Computed values

Ga2MnSe4 (No. 121) | r2SCAN, quasi-harmonic to first order, at constant pressure, with the electrons' part, if any | r2SCAN-calculated heat capacity Cp at 300 K 165.9 J/(mol K)
AlCuHg2S4 (No. 82) | r2SCAN, quasi-harmonic to first order, at constant pressure, with the electrons' part, if any | r2SCAN-calculated heat capacity Cp at 300 K 182.4 J/(mol K)
AlO3Rh (No. 194) | r2SCAN, quasi-harmonic to first order, at constant pressure, with the electrons' part, if any | r2SCAN-calculated heat capacity Cp at 300 K 83.0 J/(mol K)
Bi3Sc4 (No. 220) | r2SCAN+rVV10, quasi-harmonic to first order, at constant pressure, with the electrons' part, if any | r2SCAN-calculated heat capacity Cp at 300 K 175.0 J/(mol K)
Al2GeN4Zn (No. 121) | r2SCAN+rVV10, quasi-harmonic to first order, at constant pressure, with the electrons' part, if any | r2SCAN-calculated heat capacity Cp at 300 K 131.2 J/(mol K)
O3TiV (No. 161) | r2SCAN, quasi-harmonic to first order, at constant pressure, with the electrons' part, if any | r2SCAN-calculated heat capacity Cp at 300 K 96.0 J/(mol K)
MgN5Ti4 (No. 71) | r2SCAN+rVV10, quasi-harmonic to first order, at constant pressure, with the electrons' part, if any | r2SCAN-calculated heat capacity Cp at 300 K 187 J/(mol K)
BFeSi (No. 63) | r2SCAN, quasi-harmonic to first order, at constant pressure, with the electrons' part, if any | r2SCAN-calculated heat capacity Cp at 300 K 60.3 J/(mol K)
half-Heusler RuSbTa | r2SCAN, quasi-harmonic to first order, at constant pressure, with the electrons' part, if any | r2SCAN-calculated heat capacity Cp at 300 K 71.1 J/(mol K)
Au3N2Ta6 (No. 12) | r2SCAN, quasi-harmonic to first order, at constant pressure, with the electrons' part, if any | r2SCAN-calculated heat capacity Cp at 300 K 253 J/(mol K)
As15BiIn16 (No. 217) | r2SCAN+rVV10, quasi-harmonic to first order, at constant pressure, with the electrons' part, if any | r2SCAN-calculated heat capacity Cp at 300 K 765 J/(mol K)
Bi4K2Na9Rb (No. 123) | r2SCAN+rVV10, quasi-harmonic to first order, at constant pressure, with the electrons' part, if any | r2SCAN-calculated heat capacity Cp at 300 K 416 J/(mol K)